Simulation summary

Compound & Space group & Case & experimental value & Method & Remark & Result \\
\hline
CoPtSe4 & No. 10 & uniaxially strained by +3% along [010], zero transverse strain & - & r2SCAN+rVV10 & - & calculated band gap E_g 0.00 eV \\
SrZnGe2 & Cmcm & - & - & DFT-r2SCAN & - & 450 nm reflectance 43 %; 550 nm reflectance 49 %; 633 nm reflectance 53 %; 650 nm reflectance 54 % \\
L12 TiZn3(110) surface & - & terminated by 2 Zn over TiZn and, on the other side, terminated by TiZn over 2 Zn & - & DFT-r2SCAN & - & mean specific surface energy 1.78 J m⁻²; mean surface stress (f_xx + f_yy)/2 (tension positive) 0.7 N/m \\
Na2AuSb & No. 63 & temperature: 600, bands: hse06, carriers: holes, doping: 19 & - & strained cells' stresses (r2SCAN) & - & P-wave modulus (AMSET input) 48 GPa \\
MnFe2NiN & P4/mmm & - & - & DFT-r2SCAN & - & 2p orbital population per N atom (occupied states) 4.4; N 2p-band center vs. E_F (occupied states) -6.75 eV \\
C16H14N2OS & No. 4 & - & - & r2SCAN+rVV10 & - & shortest C–H distance 1.08 angstrom; shortest C–N distance 1.16 angstrom; shortest C–O distance 1.21 angstrom; nearest-neighbour C–C distance 1.37 angstrom; shortest C–S distance 1.74 angstrom \\
HfIr2Zn & No. 123 & - & - & DFT-r2SCAN & - & K_0 229 GPa \\
Pt2AuS4 & No. 10 & temp. 300 K & - & DFT-r2SCAN & - & intragrain lattice thermal conductivity along a for a grain size of 100 nm 1.5 W m-1 K-1; κ_L along b in a single 100 nm grain 1.3 W m-1 K-1; phonon thermal conductivity in the c direction inside one 100 nm grain 1.1 W m-1 K-1 \\
NiSi on InP(110) & - & - & - & r2SCAN with HSE06 band edges & this method failed a lab check: a barrier's change between two contacts on one III–V crystal; this method failed a lab check: a barrier's change between two nitrides or other such compounds on Si or Ge & electron barrier height 0.239 eV; hole barrier height 1.10 eV \\
La4AgIn & No. 11 & - & - & DFT-r2SCAN & metallic, and in good metals electrons carry most of the heat & ratio of bulk to shear moduli (K/G) 2.68; v_l 2.99 km/s; transverse wave speed c_T 1.49 km/s; average speed of sound 1.67 km/s; Debye temperature (Θ_D) 157 K; minimum phonon thermal conductivity 0.33 W m-1 K-1 \\
CaGa4O7 & No. 15 & Ru_Ga center (site 2 of 2), substituted fraction x = 1/16 & - & DFT-r2SCAN & doubtful: differences from other cells or methods may come from unequal k-meshes, smearings or other settings & highest spin moment of any atom 0.603 Bohr magnetons \\
cristobalite-type BPO4 & I-4 & - & density = 2.802 g/cm³ (high-cristobalite type, X-ray density) & rev-vdW-DF2 & - & theoretical density 2.79 g/cm^3; energy above the lowest-energy combination of other phases -172 meV/atom \\
LaY2Sn7 & No. 65 & - & - & DFT-r2SCAN & - & real permittivity ε′ at 633 nm -10; imaginary permittivity ε″ at 633 nm 25 \\
RbBiNiBr6 & P312 & - & - & r2SCAN+U+rVV10 & - & local magnetic moment on Ni 1.66 Bohr magnetons; local magnetic moment on Br 0.04 Bohr magnetons \\
luzonite-type In0.25Ga0.75P & - & V_Ga center, under the most favorable growth conditions for the defect & - & r2SCAN with HSE06 band edges & further charges may be stable & ΔE_f(q = +3) with the Fermi energy at the VBM 1.68 eV; ΔE_f(q = +2) with the Fermi energy at the VBM 2.04 eV; ΔE_f(q = +1) with the Fermi energy at the VBM 2.04 eV; ΔE_f(q = 0) with the Fermi energy at the VBM 3.11 eV; ΔE_f(q = -1) with the Fermi energy at the VBM 4.11 eV; ΔE_f(q = -2) with the Fermi energy at the VBM 5.04 eV \\
plumboselite (Pb3O2(SeO3)) & - & - & - & r2SCAN and r2SCAN+rVV10 & - & electronic dielectric constant 5.04; vibrational part of the static dielectric constant 14.5; refractive index n 2.24; birefringence magnitude 0.072; electronic zero-frequency reflectivity R(0) 0.147; electronic dipole polarizability 22.0 Å³ per formula unit \\
KErO2 & No. 166 & V_K center & - & r2SCAN with HSE06 band edges & further charges may be stable & zero-phonon line (ZPL) for electron capture at q = 0 4.69 eV; relaxation energy for electron capture in charge state 0 0.99 eV; mean energy of the phonons coupled to electron capture by a center of charge 0 43 meV; lower limit of the Huang-Rhys parameter for electron capture at q = 0 22.8; classical electron capture barrier ΔE_b (initial charge 0) 3.48 eV; photoluminescence peak energy for radiative recombination of a conduction-band electron with the defect in charge state 0 3.71 eV \\
amorphous As38In12Te50 & - & - & - & r2SCAN+rVV10 & a learned potential made the glass & mass per unit volume 5.45 g/cm^3 \\
AgCuGa2Se4 & I-4 & at 300 K & - & DFT-r2SCAN & - & ω at 50% κ_ph accumulation (100 nm grains) 39 cm-1; ω at 90% κ_ph accumulation (100 nm grains) 103 cm-1 \\
langasite-type Ca3Ga3TaSi2O14 & - & holes & - & HSE06 + spin-orbit coupling & The holes are so heavy that they may hop rather than move in bands, which the calculation assumes & S (900 K, doping 1e+18 cm⁻³) 878 μV/K; S (900 K, doping 1e+19 cm⁻³) 679 μV/K; S (900 K, doping 1e+20 cm⁻³) 481 μV/K; S (900 K, doping 1e+21 cm⁻³) 282 μV/K \\
CsW3Cl9 & No. 147 & temp. 600 K & - & r2SCAN+U+rVV10 & - & phonon frequency at which cumulative κ_lat reaches 50% of the total 21 cm-1; phonon frequency at which cumulative κ_lat reaches 90% of the total 60 cm-1 \\
Pb3SI3Br & No. 11 & - & - & r2SCAN+rVV10 and r2SCAN & - & electron polaron coupling constant α 2.28; electron polaron binding energy E_p 34 meV; polaronic electron mass 0.72 m0; hole Fröhlich parameter α_h 3.38; h⁺ polaron binding energy 52 meV; hole effective mass including the polaron correction 2.2 m0 \\
K2TcI4Br2 & C2/m & - & - & r2SCAN+rVV10 & - & energy offset ΔE to the next same-spin valence band 0.19 eV \\
Ho3SbO3 & No. 12 & - & - & r2SCAN shifted to the HSE06 gap & - & RI (long-wavelength limit) 2.83; electronic dielectric constant 8.02; RI at 589 nm 3.07; zero-frequency electronic birefringence Δn(0) 0.598; birefringence (λ = 589 nm) 0.531; photon energy hν at the 1 per micron onset of direct absorption 1.61 eV \\